Simulation summary

| formula | symmetry | theory | result | lab value |
|---|---|---|---|---|
| Fe2I8U | #12 | r2SCAN+U+rVV10 | net magnetic moment 0.00 μB/atom | - |
| LiUO2(PO4)·4H2O | P4/n | r2SCAN+rVV10 | shear modulus 16.5 GPa; Young's modulus 42.8 GPa; Poisson ratio 0.30; density 3.47 g/cm³; hydrostatic bulk modulus 33.3 GPa; universal anisotropy index 3.0 | - |
| InGeTe3 | R-3 | r2SCAN+rVV10 | theoretical least direct gap with spin-orbit coupling 0.71 eV | - |
| NiAl2O4 | Imma | r2SCAN+U | formation energy -2.73 eV/atom | NiAl2O4 (Fd-3m): formation enthalpy = -1915.9 kJ/mol, or -2.8367 eV/atom (298 K) |